compound & symmetry & case & expt. & method & remark & result \\
\hline
triclinic BLaN2 & No. 2 & - & - & r2SCAN & - & theoretical density 5.78 g/cm^3; E_compound − E_competing phases -12 meV/atom; atomization energy per atom 6.49 eV atom⁻¹ \\
Cu(NO3)2 & P21/c & - & - & r2SCAN+rVV10 & - & theoretical density 2.88 g/cm^3; E_compound − E_competing phases 27 meV/atom; atomization energy per atom 3.81 eV atom⁻¹ \\
rhombohedral Ba2HfS6Ti & No. 166 & - & - & HSE06 & - & calculated VBM–CBM gap 0.71 eV \\
trigonal Ag₂ScInO₄ & P3̄m1 & Ag-site Ho, reservoirs: phases into which the host would decompose & - & r2SCAN with HSE06 band edges & further charges may be stable & formation energy with the Fermi level at midgap 4.03 eV \\
monoclinic AgCsHfTe3 & No. 11 & H_i defect, in the growth limit that most favours this defect & - & r2SCAN+rVV10 with HSE06 band edges & further charges may be stable & E_f(q = +1, E_F = E_VBM) 1.51 eV; E_f(q = -1, E_F = E_VBM) 1.88 eV \\
tetragonal ordered YMg0.75Cd0.25 & No. 123 & - & - & r2SCAN & - & rms band velocity at the Fermi level 3.68 ×10⁵ m/s; largest intraband plasma frequency 3.52 eV \\
Cu3Au-type Pt3Zn & - & - & - & r2SCAN & - & 1D u_rms(Pt) at 298 K 0.077 angstrom; 1D u_rms(Zn) at 298 K 0.090 angstrom \\
CuSO4 & P-1 & - & CuSO4 (CuSO4 type, Pnma): ordered moment = 0.8 μB (for Cu, neutron diffraction) & r2SCAN+U & - & maximum integrated spin magnetization within an atomic sphere 0.75 μ_B \\
trigonal Cr2Mo4Nb3 & No. 164 & - & - & PBEsol & - & volume per atom 15.1 Å3/atom \\
tetragonal ordered Hg0.5Zn0.5Te & No. 122 & - & - & HSE06 & - & calculated VBM–CBM gap 1.05 eV \\
ScTi2SnC & P4/mmm & - & - & r2SCAN & - & saturation magnetisation μ_0M_s 0.11 T; P(E_F) 19 % \\
trigonal CaCu2MgSi2 & No. 164 & - & - & r2SCAN & - & ΔH_f -0.32 eV atom⁻¹ \\
rhombohedral BiCsKLi & No. 160 & - & - & PET-OMat-S (machine-learned potential) & - & lowest zone-centre optic mode frequency (negative when imaginary) 48.22 1/cm \\
tetragonal Ag4CuIr & No. 97 & - & - & r2SCAN & - & lowest zone-centre optic mode frequency (negative when imaginary) 33.55 1/cm \\
InNbF6 & R-3 & - & - & r2SCAN & - & hole eff. mass (ab plane) 2.2 mₑ; m*_h,∥c 1.2 mₑ \\
orthorhombic BCoO5Ru & No. 19 & - & - & r2SCAN+U & - & ΔH_f -1.65 eV atom⁻¹ \\